Calculated properties

Task: estimate the r²SCAN+U+rVV10 result for CrCs2I6Na (space group P-3m1).
Answer: energy of formation -1.24 eV per atom

Q: What does r²SCAN+rVV10 with HSE06 band edges give for Ni(111) on top of Y2Si2O7(111) (thortveitite structure)?
A: The electron barrier is 2.52 eV.